Simulation summary

## monoclinic K3CrS3 (C2/m, monoclinic)
r2SCAN+rVV10 results
magnetic moment: 0.0 μB/atom

## orthorhombic La3Bi7 (Cmmm, orthorhombic)
r2SCAN+rVV10 results
magnetic moment: 0.0 μB/atom

## tetragonal InSnO2 (I4/mmm, tetragonal)
r²SCAN results
magnetic moment: 0.0 μB/atom

## tetragonal magnesium boron nitride (P4/mmm, tetragonal)
HSE06 results
magnetic moment: 0.0 μB/atom

## tetragonal EuMg6In2 (P4/mmm, tetragonal)
PBEsol+SOC results
magnetic moment: 0.8 μB/atom

## monoclinic terbium calcium oxyborate (Cm, monoclinic)
r²SCAN results
remark: 4f moments left out
magnetic moment: 0.0 μB/atom

## Mg4Te3S (R3m)
r2SCAN+rVV10 results
magnetic moment: 0.0 μB/atom

## monoclinic Sr4InGe (C2/c, monoclinic)
r²SCAN results
magnetic moment: 0.0 μB/atom

## Cs2Ca2BiSb (Pmma)
r2SCAN+rVV10 results
magnetic moment: 0.0 μB/atom

## orthorhombic FeO(O2) (Imma, orthorhombic)
HSE06 results
remark: the magnetic order is undecided
magnetic moment: 0.0 μB/atom

## Ti4MoN2 (I4/mmm)
r²SCAN results
magnetic moment: 0.0 μB/atom

## orthorhombic Pt6Co5Si (Cmmm, orthorhombic)
HSE06 results
magnetic moment: 1.0 μB/atom

## TiMoIrO9 (P4mm)
LDA results
magnetic moment: 0.1 μB/atom

## Cu3NiCr8Se16 (R3m)
r²SCAN results
magnetic moment: 0.7 μB/atom

## triclinic FeGa2SnO6 (P1, triclinic)
r2SCAN+U results
magnetic moment: 0.4 μB/atom

## monoclinic Mn(C4H4N2)2(SeCN)2 (C2/m, monoclinic)
r2SCAN+rVV10 results
magnetic moment: 0.0 μB/atom

## orthorhombic FrCuPuS3 (Cmcm, orthorhombic)
r2SCAN+rVV10 results
magnetic moment: 0.7 μB/atom

## orthorhombic Nb2CoIr5 (Amm2, orthorhombic)
r²SCAN results
magnetic moment: 0.0 μB/atom

## tetragonal LaFe2Ge2 (I4/mmm, tetragonal)
r²SCAN results
magnetic moment: 1.1 μB/atom

## cubic CeRh3 (Pm-3m, cubic)
r2SCAN+rVV10 results
magnetic moment: 0.0 μB/atom

## tetragonal FeNi9Zn2 (P4/mmm, tetragonal), biaxially strained by -1% in the (001) plane
PBEsol results
magnetic moment: 0.5 μB/atom

## cubic barium (Im-3m, cubic)
r2SCAN+rVV10 results
magnetic moment: 0.0 μB/atom

## tetragonal Zr5CrSb2 (I4/mcm, tetragonal)
r²SCAN results
magnetic moment: 0.0 μB/atom

## trigonal NaSnMoF6 (P-31c, trigonal)
r2SCAN+U results
magnetic moment: 0.3 μB/atom